First-principles data

ScAs(100) (Fm-3m) on Ta2C(0001) (P-3m1) by r2SCAN+rVV10 => work of separation 3.23 J/m², shortest distance across 2.65 Å, contact potential -0.708 eV
CuI(110) (F-43m) on SrN6(011) (Fddd) by r2SCAN+rVV10 => work of separation 0.43 J/m², shortest distance across 1.98 Å, interface dipole 0.49 eV
FePt(001) (P4/mmm) on La(0001) (P6_3/mmc) by r2SCAN+rVV10 => work of separation 3.79 J/m², shortest distance across 2.73 Å, contact potential 1.81 eV
R-3m TlSbTe2(0001) on F-43m GaAs(111)B by r2SCAN+rVV10 => work of separation 0.50 J/m², shortest distance across 2.72 Å, interface dipole -1.23 eV